DFT results

At the HSE06 level, holes in In7 Te10 (space group R32) shows a thermoelectric power (TEP) at 600 K with doping of 1e+18 per cubic centimetre of 658 μV/K, a thermoelectric power (TEP) at 600 K with doping of 1e+19 per cubic centimetre of 459 μV/K, a thermoelectric power (TEP) at 600 K with doping of 1e+20 per cubic centimetre of 257 μV/K and a thermoelectric power (TEP) at 600 K with doping of 1e+21 per cubic centimetre of 28 μV/K.

At the HSE06 with spin–orbit coupling level, holes in Ti(SeO3)2 (space group P21/c) shows a thermoelectric power (TEP) at 600 K with doping of 1e+18 per cubic centimetre of 824 μV/K, a thermoelectric power (TEP) at 600 K with doping of 1e+19 per cubic centimetre of 626 μV/K, a thermoelectric power (TEP) at 600 K with doping of 1e+20 per cubic centimetre of 428 μV/K and a thermoelectric power (TEP) at 600 K with doping of 1e+21 per cubic centimetre of 233 μV/K.

According to r²SCAN with spin–orbit coupling, electrons in loellingite FeAs₂ (remark: The undoped crystal's own electrons and holes change the coefficient by 10 μV/K or more up to 10¹⁹ per cm³ at 600 K and up to 10²⁰ at 900 K, and the second set's often at heavier doping and lower temperature too. Those values hang on the gap, and on giving electrons and holes the same relaxation time. r2SCAN usually makes a gap too narrow. HSE06 gives these bands a gap of 1.29 eV) has a thermoelectric power (TEP) at 600 K with doping of 1e+18 per cubic centimetre of -162 μV/K, a thermoelectric power (TEP) at 600 K with doping of 1e+19 per cubic centimetre of -382 μV/K, a thermoelectric power (TEP) at 600 K with doping of 1e+20 per cubic centimetre of -312 μV/K and a thermoelectric power (TEP) at 600 K with doping of 1e+21 per cubic centimetre of -141 μV/K.

At the r²SCAN with spin–orbit coupling level, holes in O4 W1 Zn1 (space group P2₁/c) (remark: The undoped crystal's own electrons and holes change the coefficient by 10 μV/K or more up to 10¹⁸ per cm³ at 900 K, and the second set's often at heavier doping and lower temperature too. Those values hang on the gap, and on giving electrons and holes the same relaxation time. r2SCAN usually makes a gap too narrow. HSE06 gives these bands a gap of 2.03 eV) shows a thermoelectric power (TEP) at 600 K with doping of 1e+18 per cubic centimetre of 578 μV/K, a thermoelectric power (TEP) at 600 K with doping of 1e+19 per cubic centimetre of 382 μV/K, a thermoelectric power (TEP) at 600 K with doping of 1e+20 per cubic centimetre of 204 μV/K and a thermoelectric power (TEP) at 600 K with doping of 1e+21 per cubic centimetre of 109 μV/K.